Simulation summary

At the DFT-r2SCAN level, TaFe2 in P63/mmc shows a total magnetic moment of 4.31 μB/formula unit.
At the DFT-r2SCAN level, Tb5Al4C6H2 in R3m (remark: 4f moments left out) shows a total magnetic moment of 0.00 μB/formula unit.